DFT results

Crystal	Symmetry	Functional	Result
In₄TeSeS₂	#156	PBE+D3	unit cell volume 239.3 Å³; number of atoms in the cell 8
Ti₁₀GaSb₅	#97	DFT (r2SCAN)	unit cell volume 578.9 Å³; number of formula units Z 2; volume per atom 18.09 Å³
C₃₂H₃₆Br₂N₄	#2	r²SCAN+rVV10	unit cell volume 658.6 Å³; number of atoms in the cell 74; volume per atom 8.900 Å³
GeSi₅	#12	GFN1-xTB (tight binding)	unit cell volume 536.7 Å³; number of atoms in the cell 24
PtAgRh₃	#160	DFT (PBE)	unit cell volume (hexagonal axes) 225.8 Å³; number of formula units Z 3
SrAl₄O₆	#163	DFT (r2SCAN)	unit cell volume (Z = 2) 256.5 Å³
BaCaNb₂O₆	#123	DFT (r2SCAN)	unit cell volume 132.6 Å³; number of formula units Z 1
SbB₃O₆	#19	r²SCAN+rVV10	unit cell volume (Z = 4) 498.0 Å³
spinel CuIr₂S₄	-	DFT (r2SCAN)	unit cell volume (Z = 8) 957.0 Å³
Zr₆TiN₆H₂	#160	DFT (r2SCAN)	unit cell volume (hexagonal axes) 499.9 Å³; number of atoms in the cell 45
Sc₂TiAl	#123	DFT (r2SCAN)	unit cell volume (4 atoms) 81.04 Å³
ZrWO₄	#141	PET-OMAD-S (machine-learned potential)	unit cell volume 246.8 Å³; number of formula units Z 4; volume per atom 10.28 Å³
HfZrZn₂	#99	vdW-DF3-opt2	unit cell volume 71.91 Å³; number of formula units Z 1
C15b MgCu₄Sn	-	PET-OMAD-S (machine-learned potential)	unit cell volume 337.4 Å³; number of formula units Z 4
KNa₂Ag₃SbP	#160	HISS	unit cell volume (hexagonal axes, 24 atoms) 621.3 Å³; volume per atom 25.89 Å³
Sr₂TiSnO₆	#38	DFT (PBEsol)	unit cell volume 253.3 Å³; number of atoms in the cell 20